First-principles data

zinc-blende cobalt mononitride, P = 12 GPa
functional: GGA-PBEsol
density of electronic states g(E) within roughly 0.2 eV on either side of the Fermi level: 0.678 states/eV per atom
⟨v_F⟩: 5.192 10⁵ m/s

TaAuCu (P-6m2)
functional: r²SCAN
density of electronic states g(E) within roughly 0.2 eV on either side of the Fermi level: 0.305 states/eV per atom
⟨v_F⟩: 6.257 10⁵ m/s
orientationally averaged unscreened plasma frequency: 4.885 eV
in-plane Drude plasma frequency: 3.041 eV
Drude plasma energy ħω_p along the c axis: 7.286 eV
orientation-averaged ρλ product: 14.97 10⁻¹⁶ Ω m²